First-principles data

Compound  Symmetry  Theory  Result
Ba₂Pt₃RuO₁₂  R-3m  DFT-r2SCAN  number of electrons in occupied 2p states per O atom 4.9; occupied O 2p band center relative to the Fermi level -3.47 eV
Sc₄IrAu₃  P4/mmm  DFT-r2SCAN  number of electrons in occupied 3d states per Sc atom 1.8; occupied Sc 3d band center relative to the Fermi level -2.68 eV; number of electrons in occupied 5d states per Ir atom 8.2; occupied Ir 5d band center relative to the Fermi level -3.13 eV; number of electrons in occupied 5d states per Au atom 9.6; occupied Au 5d band center relative to the Fermi level -5.23 eV
Ca₃PbH₂  Cmcm  DFT-r2SCAN  number of electrons in occupied 6s states per Pb atom 1.8; occupied Pb 6s band centre relative to the VBM -7.88 eV; number of electrons in occupied 6p states per Pb atom 4.5; occupied Pb 6p band centre relative to the VBM -0.97 eV; number of electrons in occupied 1s states per H atom 1.7; occupied H 1s band centre relative to the VBM -4.22 eV
Ba₃Hg₁₀In  Immm  DFT-r2SCAN  number of electrons in occupied 5p states per Ba atom 6.0; occupied Ba 5p band center relative to the Fermi level -14.33 eV; number of electrons in occupied 5d states per Hg atom 10; occupied Hg 5d band center relative to the Fermi level -7.54 eV; number of electrons in occupied 5s states per In atom 1.8; occupied In 5s band center relative to the Fermi level -5.06 eV
SrLaCu₃  Cmcm  DFT-r2SCAN  number of electrons in occupied 5d states per La atom 2.4; occupied La 5d band center relative to the Fermi level -2.27 eV; number of electrons in occupied 4f states per La atom 0.2; occupied La 4f band center relative to the Fermi level -1.96 eV; number of electrons in occupied 3d states per Cu atom 9.8; occupied Cu 3d band center relative to the Fermi level -3.13 eV
NaLi₅At₆  C2/m  r²SCAN+rVV10  number of electrons in occupied 6p states per At atom 5.7; occupied At 6p band centre relative to the VBM -1.37 eV
Ca3CdON2  P4/mmm  DFT-r2SCAN  number of electrons in occupied 4d states per Cd atom 9.9; occupied Cd 4d band centre relative to the VBM -9.11 eV; number of electrons in occupied 2p states per O atom 5.4; occupied O 2p band centre relative to the VBM -3.29 eV; number of electrons in occupied 2p states per N atom 4.7; occupied N 2p band centre relative to the VBM -1.72 eV
Ag₂ScNpO₆  P2₁/c  DFT-r2SCAN  number of electrons in occupied 4d states per Ag atom 9.8; occupied Ag 4d band centre relative to the VBM -1.61 eV; number of electrons in occupied 3d states per Sc atom 1.2; occupied Sc 3d band centre relative to the VBM -3.37 eV; number of electrons in occupied 6d states per Np atom 1.8; occupied Np 6d band centre relative to the VBM -4.25 eV